DFT results

At the r²SCAN level, KZnInF6 (space group P-31c) shows a volume of 16.4 Å³/atom. At the r²SCAN level, L12 scandium trialuminide (space group Pm-3m) (temp. 600 K) shows a median free path (heat carriers) of 13 nm, a median speed (heat carriers) of 3.8 km/s and a median lifetime (heat carriers) of 3.8 ps. At the r2SCAN+rVV10 level, BiTeBr (bismuth tellurobromide) (space group P3m1) shows a band centre from the valence band top (filled shells, Te 5p) of -1.81 eV, an electrons per atom (filled shells, Br 4p) of 5.4 and a band centre from the valence band top (filled shells, Br 4p) of -2.45 eV. At the r2SCAN+rVV10 level, EuICl (space group Pnma) shows a net moment of 2.33 μB/atom.